First-principles data

KLaSn2O6 [Pmm2] by PBEsol => unit cell volume (Z = 1) 138.8 Å³
In4AlAs2Sb3 [Cm] by PBE+D3(BJ) => conventional cell volume 627.3 Å³, number of atoms in the cell 20
In4SSeTe4 [Cm] by r²SCAN+D3(BJ) => unit-cell volume (20 atoms) 585.9 Å³, volume per atom 29.29 Å³
AgInGa4Te4Se4 [P-42m] by r²SCAN => cell volume V 404.6 Å³, number of atoms in the cell 14
MnP-type ZrTe by PET-MAD-S 1.6 (machine-learned potential) => volume of the unit cell (Z = 4) 198.8 Å³
Cs2IrF6 [Fm-3m] by PBEsol => cell volume 723.5 Å³, number of atoms in the cell 36, volume per atom 20.10 Å³
WMo2Si6 [C222] by PBE => unit-cell volume 244.8 Å³, number of formula units Z 2, volume per atom 13.60 Å³
In2SeS2 [R-3m] by r²SCAN+rVV10 => conventional cell volume (hexagonal axes, 15 atoms) 349.9 Å³, volume per atom 23.33 Å³
AgPdNbO4 [Imm2] by r²SCAN => unit cell volume (28 atoms) 359.0 Å³
B2 LaMg [Pm-3m] by PBEsol => unit-cell volume 59.62 Å³, number of atoms in the cell 2
Mn3As2O8 [P-1] by r²SCAN (remark: not the ground state) => cell volume 167.8 Å³, number of formula units Z 1
Mg2HgZnTe4 [Pmm2] by r²SCAN => conventional cell volume 262.6 Å³, number of formula units Z 1